Simulation summary

Formula	Symmetry	System	Functional	Remark	Result
Rb5PuO4	P-1	-	r2SCAN+rVV10	-	mean electron effective mass 0.45 electron masses
CdMnIn₂Cl₆	R3̄	-	r2SCAN+U+rVV10	-	field gradient Vzz (Cd) 1.29 ×10²¹ V/m²; field gradient's asymmetry (Cd) 0.04; field gradient Vzz (Mn) 0.36 ×10²¹ V/m²; field gradient's asymmetry (Mn) 0.02; quadrupole coupling size (Mn) 2.89 MHz; highest NQR line (Mn) 0.866 MHz
CaIn₂O₄	Cmcm	(100)-plane biaxial strain: +1%	r²SCAN	-	lowest optical phonon at the zone centre (negative if imaginary) 53.84 cm⁻¹
Sc2S2Se	Immm	Ti substituting for Sc, 1 in 18	HSE	doubtful	computed widest gap near the Fermi level 1.784 eV; computed gap between filled and empty levels 1.784 eV
EuPd₂(SO₄)₄	C2/m	-	r²SCAN	-	resistivity times mean free path along worst axis 695 ×10⁻¹⁶ Ω m²; spin polarisation of current 100 %
Nb₂GaC MAX phase	-	-	PET-MAD-S 1.6 (machine-learned potential)	-	lowest optical phonon at the zone centre (negative if imaginary) 77.85 cm⁻¹
ordered In₀.₅Al₀.₅P₀.₅As₀.₅	P3m1	-	GGA-PBEsol	-	formation energy -0.3 eV per atom
Ho3CuGeS7	P63	at 600 K	r²SCAN	-	frequency below which heat is carried (50%) 36 cm-1; frequency below which heat is carried (90%) 75 cm-1
Mo4ReN3	P3m1	-	r²SCAN	-	volume 11 Å³ per atom
Cr2V2OF6	Fd-3m	-	r2SCAN+U	-	magnetisation 0.98 T
Ti₂CuGa	P4/mmm	-	r²SCAN	-	density 6.37 g/cm³; energy above competing phases 28 meV/atom; cohesive energy 4.37 eV/atom; states at Fermi level 0.51 per eV per atom
FeSn₂	C2/m	-	r²SCAN	-	states at Fermi level with spin-orbit coupling 0.53 per eV per atom